crystal & theory & remark & result \\
\hline
BaMoO$_3$(100) (Pm-3m)/Ba$_2$HfS$_4$(001) (I4/mmm) & r2SCAN+rVV10 & this method failed a lab check: work of separation & work of separation (WoS) 0.89 J m-2 \\
In(101) (I4/mmm)/Ta$_2$AlC(0001) (P6$_3$/mmc), fit 2 & r2SCAN+rVV10 & - & work of separation (WoS) 3.18 J m-2; minimum distance across the interface d$_{min}$ 2.88 Å; work function difference (In minus Ta$_2$AlC) -1.26 eV \\
BaZrO$_3$(110) (Pm-3m)/ZnTe(110) (F-43m) & r2SCAN+rVV10 & - & work of separation (WoS) 1.07 J m-2; minimum distance across the interface d$_{min}$ 1.96 Å; interface dipole -1.66 eV \\
Fd-3m LuRh2(110) on P3121 Te(10-10) & r2SCAN+rVV10 & this method failed a lab check: work of separation & work of separation (WoS) 2.52 J m-2 \\
TiSi(110) (Pnma)/HfSe$_3$(10-1) (P2$_1$/m), fit 2 & r2SCAN+rVV10 & this method failed a lab check: work of separation & work of separation (WoS) 1.49 J m-2 \\
MoTe$_2$(0001) (P6$_3$/mmc)/InSb(110) (F-43m), fit 3 & r2SCAN+rVV10 & - & work of separation (WoS) 0.220 J m-2; minimum distance across the interface d$_{min}$ 3.52 Å; interface dipole 0.00757 eV \\
Cu$_2$SnTe$_3$(010) (Imm2)/Nb$_5$Ge$_3$(110) (I4/mcm) & r2SCAN+rVV10 & - & work of separation (WoS) 2.23 J m-2; minimum distance across the interface d$_{min}$ 2.39 Å; work function difference (Cu$_2$SnTe$_3$ minus Nb$_5$Ge$_3$) 0.729 eV \\
CsICl$_2$(01-12) (R-3m)/BaCu$_2$O$_2$(112) (I4$_1$/amd) & r2SCAN+rVV10 & - & work of separation (WoS) 1.02 J m-2; minimum distance across the interface d$_{min}$ 2.17 Å; interface dipole 1.08 eV \\
Fm-3m Au(110) on P63/mmc YCuO2(11-22), fit 3 & r2SCAN+rVV10 & this method failed a lab check: work of separation & work of separation (WoS) 1.24 J m-2 \\
LaCuO$_2$(11-20) (R-3m)/CdS(10-10) (P6$_3$mc) & r2SCAN+rVV10 & - & work of separation (WoS) 0.735 J m-2; minimum distance across the interface d$_{min}$ 2.28 Å; interface dipole -1.85 eV \\
ScSe(100) (Fm-3m)/Sb$_2$S$_3$(100) (Pnma) & r2SCAN+rVV10 & this method failed a lab check: work of separation & work of separation (WoS) 0.911 J m-2 \\
Ta$_2$N(0001) (P-31m)/BN(0001) (P6$_3$/mmc) & r2SCAN+rVV10 & this method failed a lab check: work of separation & work of separation (WoS) 0.74 J m-2 \\
Rh(111) (Fm-3m)/GaF$_3$(01-12) (R-3c) & r2SCAN+rVV10 & this method failed a lab check: work of separation & work of separation (WoS) 0.56 J m-2 \\
Pt(001) bonded to orthorhombic perovskite-type SrHfO$_3$(001) & r2SCAN+rVV10 & this method failed a lab check: a work of adhesion's change between two substrates & interfacial cleavage energy 1.68 J m-2; work of adhesion W$_{ad}$ (at most 2γ_metal) 1.68 J m-2; θ$_c$ 109 deg \\
Ia-3 Sc2O3(100) on R-3c Al2O3(01-12) & r2SCAN+rVV10 & - & work of separation (WoS) 1.64 J m-2; minimum distance across the interface d$_{min}$ 1.72 Å; interface dipole -1.18 eV \\
Zn(0001) bonded to B-terminated aluminium diboride-type AlB$_2$(10−14) & r2SCAN+rVV10 & - & interfacial cleavage energy 1.54 J m-2; work of adhesion W$_{ad}$ (at most 2γ_metal) 1.15 J m-2; θ$_c$ 0 deg; separation between the metal and substrate slabs 1.47 Å \\
In(101) (I4/mmm)/TiSe$_2$(0001) (P-3m1) & r2SCAN+rVV10 & - & work of separation (WoS) 0.692 J m-2; minimum distance across the interface d$_{min}$ 2.86 Å; work function difference (In minus TiSe$_2$) -1.62 eV \\
Pd(110) (Fm-3m)/SrNiF$_6$(11-20) (R-3m) & r2SCAN+rVV10 & this method failed a lab check: work of separation & work of separation (WoS) 1.39 J m-2 \\
TeO$_2$(100) (P4$_1$2$_1$2)/MgSe(100) (Fm-3m) & r2SCAN+rVV10 & - & work of separation (WoS) 0.363 J m-2; minimum distance across the interface d$_{min}$ 1.97 Å; interface dipole -0.869 eV \\
Sc$_3$InN(100) (Pm-3m)/Ru(0001) (P6$_3$/mmc), fit 3 & r2SCAN+rVV10 & - & work of separation (WoS) 3.60 J m-2; minimum distance across the interface d$_{min}$ 2.36 Å; work function difference (Sc$_3$InN minus Ru) -1.81 eV \\
F-43m InAs(110) on R-3m CuAlO2(01-12) & r2SCAN+rVV10 & - & work of separation (WoS) 0.79 J m-2; minimum distance across the interface d$_{min}$ 2.39 Å; interface dipole 0.26 eV \\
BeTe(110) (F-43m)/Ge(110) (Fd-3m) & r2SCAN+rVV10 & - & interfacial separation energy per unit area 1.60 J m-2; closest atomic contact across the interface 2.24 Å; interface dipole -0.41 eV \\
TiSb$_2$(101) (I4/mcm)/AgInO$_2$(01-12) (R-3m) & r2SCAN+rVV10 & this method failed a lab check: work of separation & work of separation (WoS) 1.19 J m-2 \\
Fm-3m RbI(100) on Fm-3m KI(100) & r2SCAN+rVV10 & - & work of separation (WoS) 0.316 J m-2; minimum distance across the interface d$_{min}$ 3.54 Å; interface dipole -0.267 eV \\